Calculated properties

At the r2SCAN+rVV10 level, K2ZrSnTe4 (P2/m, no. 10) shows a K 3p PDOS per atom integrated over occupied states of 6.0, a DOS-weighted average of E − E_F over occupied K 3p states of -14.84 eV, a Zr 4d PDOS per atom integrated over occupied states of 2.7, a DOS-weighted average of E − E_F over occupied Zr 4d states of -2.96 eV, a Sn 5s PDOS per atom integrated over occupied states of 1.9 and a DOS-weighted average of E − E_F over occupied Sn 5s states of -6.06 eV.